Calculated properties

amorphous Si67Al33 oxynitride with 37% N was studied in r²SCAN+rVV10 (remark: a learned potential made the glass; this method failed its lab check; its conductivities tend to be low), where its harmonic Allen-Feldman heat conductivity at 300 K equals 1.20 W/m-K and its thermal diffusivity D at T = 300 K equals 0.573 mm²/s.